Crystal  Symmetry  Case  Functional  Remark  q_max (most positive stable charge) [e]
polar orthorhombic hafnium oxide  Pca21  H at an interstitial site paired with the Hf vacancy  HSE06  the host may rearrange around v_Hf–H_i(+2); a lower state of v_Hf–H_i(+2) may be missing; shallow levels aren't counted  2
monoclinic zirconia  P21/c  substitutional Al on the Zr site paired with substitutional Al on the Zr site  HSE06  the host may rearrange around Al_Zr–Al_Zr(+1); a lower state of Al_Zr–Al_Zr(+1) may be missing; shallow levels aren't counted  1